Calculated properties

Sc$_2$PdPt (No. 225) was studied in DFT (r2SCAN), where its volume-normalised absorption cross-section of a small spherical particle in water over 400–700 nm equals 31 μm²/μm³ and its volume-normalised absorption cross-section of a small spherical particle in water over 700–1350 nm equals 6.3 μm²/μm³.
Within DFT (r2SCAN), Zr4CoAg (P4/mcc) is found to have a volume-normalised absorption cross-section of a small spherical particle in water over 400–700 nm of 16 μm²/μm³ and a volume-normalised absorption cross-section of a small spherical particle in water over 700–1350 nm of 4.2 μm²/μm³.
Within DFT (r2SCAN), NbVCP (No. 186) is found to have a volume-normalised absorption cross-section of a small spherical particle in water over 400–700 nm of 13 μm²/μm³ and a volume-normalised absorption cross-section of a small spherical particle in water over 700–1350 nm of 5.1 μm²/μm³.
Cu2AgZn3 (P4/mmm) was studied in DFT (r2SCAN), where its volume-normalised absorption cross-section of a small spherical particle in water over 400–700 nm equals 25 μm²/μm³ and its volume-normalised absorption cross-section of a small spherical particle in water over 700–1350 nm equals 0.55 μm²/μm³.
YPtSn$_4$ (No. 63) was studied in DFT (r2SCAN), where its volume-normalised absorption cross-section of a small spherical particle in water over 400–700 nm equals 12 μm²/μm³ and its volume-normalised absorption cross-section of a small spherical particle in water over 700–1350 nm equals 3.7 μm²/μm³.
Within DFT (r2SCAN), Ti$_3$Rh$_2$Cu (No. 65) is found to have a volume-normalised absorption cross-section of a small spherical particle in water over 400–700 nm of 14 μm²/μm³ and a volume-normalised absorption cross-section of a small spherical particle in water over 700–1350 nm of 5.3 μm²/μm³.
La4AgAu3 (Pm) was studied in DFT (r2SCAN), where its volume-normalised absorption cross-section of a small spherical particle in water over 400–700 nm equals 28 μm²/μm³ and its volume-normalised absorption cross-section of a small spherical particle in water over 700–1350 nm equals 5.2 μm²/μm³.
Within DFT (r2SCAN), DyGa$_3$ (No. 221) is found to have a volume-normalised absorption cross-section of a small spherical particle in water over 400–700 nm of 9.4 μm²/μm³ and a volume-normalised absorption cross-section of a small spherical particle in water over 700–1350 nm of 3.8 μm²/μm³.
WPt$_2$Ge$_3$ (No. 26) was studied in DFT (r2SCAN), where its volume-normalised absorption cross-section of a small spherical particle in water over 400–700 nm equals 9.6 μm²/μm³ and its volume-normalised absorption cross-section of a small spherical particle in water over 700–1350 nm equals 3.7 μm²/μm³.
Within DFT (r2SCAN), TlNi2Se2 (I4/mmm) is found to have a volume-normalised absorption cross-section of a small spherical particle in water over 400–700 nm of 17 μm²/μm³ and a volume-normalised absorption cross-section of a small spherical particle in water over 700–1350 nm of 10 μm²/μm³.
Within DFT (r2SCAN), Ta3Ru5 (Cmmm) is found to have a volume-normalised absorption cross-section of a small spherical particle in water over 400–700 nm of 6.9 μm²/μm³ and a volume-normalised absorption cross-section of a small spherical particle in water over 700–1350 nm of 3.9 μm²/μm³.
Within DFT (r2SCAN), LaPt$_2$Zn$_4$ (No. 136) is found to have a volume-normalised absorption cross-section of a small spherical particle in water over 400–700 nm of 18 μm²/μm³ and a volume-normalised absorption cross-section of a small spherical particle in water over 700–1350 nm of 5.3 μm²/μm³.
La$_2$IrAl$_3$ (No. 194) was studied in DFT (r2SCAN), where its volume-normalised absorption cross-section of a small spherical particle in water over 400–700 nm equals 12 μm²/μm³ and its volume-normalised absorption cross-section of a small spherical particle in water over 700–1350 nm equals 3.6 μm²/μm³.
Within DFT (r2SCAN), Ca$_2$Pt$_4$Al$_3$Si (No. 115) is found to have a volume-normalised absorption cross-section of a small spherical particle in water over 400–700 nm of 24 μm²/μm³ and a volume-normalised absorption cross-section of a small spherical particle in water over 700–1350 nm of 3.7 μm²/μm³.
Within DFT (r2SCAN), CuGa$_2$ (No. 225) is found to have a volume-normalised absorption cross-section of a small spherical particle in water over 400–700 nm of 8.1 μm²/μm³ and a volume-normalised absorption cross-section of a small spherical particle in water over 700–1350 nm of 3.0 μm²/μm³.
Ca$_4$CuZn$_3$ (No. 25) was studied in DFT (r2SCAN), where its volume-normalised absorption cross-section of a small spherical particle in water over 400–700 nm equals 43 μm²/μm³ and its volume-normalised absorption cross-section of a small spherical particle in water over 700–1350 nm equals 4.1 μm²/μm³.
CaMg$_5$Rh$_2$ (No. 71) was studied in DFT (r2SCAN), where its volume-normalised absorption cross-section of a small spherical particle in water over 400–700 nm equals 25 μm²/μm³ and its volume-normalised absorption cross-section of a small spherical particle in water over 700–1350 nm equals 4.5 μm²/μm³.
Within r²SCAN+rVV10, Sr$_2$PdCuSb$_2$ (No. 187) is found to have a volume-normalised absorption cross-section of a small spherical particle in water over 400–700 nm of 18 μm²/μm³ and a volume-normalised absorption cross-section of a small spherical particle in water over 700–1350 nm of 9.3 μm²/μm³.
Within DFT (r2SCAN), Sc$_2$Zr$_2$CBi$_2$ (No. 139) is found to have a volume-normalised absorption cross-section of a small spherical particle in water over 400–700 nm of 15 μm²/μm³ and a volume-normalised absorption cross-section of a small spherical particle in water over 700–1350 nm of 8.3 μm²/μm³.
Within DFT (r2SCAN), PtCu$_3$Zn$_4$ (No. 51) is found to have a volume-normalised absorption cross-section of a small spherical particle in water over 400–700 nm of 28 μm²/μm³ and a volume-normalised absorption cross-section of a small spherical particle in water over 700–1350 nm of 1.8 μm²/μm³.
Within DFT (r2SCAN), Ba$_3$Ir$_4$Ge$_{16}$ (No. 139) is found to have a volume-normalised absorption cross-section of a small spherical particle in water over 400–700 nm of 14 μm²/μm³ and a volume-normalised absorption cross-section of a small spherical particle in water over 700–1350 nm of 6.2 μm²/μm³.
Within DFT (r2SCAN), YCu11Si (C2/m) is found to have a volume-normalised absorption cross-section of a small spherical particle in water over 400–700 nm of 19 μm²/μm³ and a volume-normalised absorption cross-section of a small spherical particle in water over 700–1350 nm of 3.1 μm²/μm³.
Within DFT (r2SCAN), BaCd$_2$Ge$_2$ (No. 139) is found to have a volume-normalised absorption cross-section of a small spherical particle in water over 400–700 nm of 13 μm²/μm³ and a volume-normalised absorption cross-section of a small spherical particle in water over 700–1350 nm of 4.5 μm²/μm³.
YAu$_6$Ga$_2$ (No. 12) was studied in DFT (r2SCAN), where its volume-normalised absorption cross-section of a small spherical particle in water over 400–700 nm equals 18 μm²/μm³ and its volume-normalised absorption cross-section of a small spherical particle in water over 700–1350 nm equals 3.6 μm²/μm³.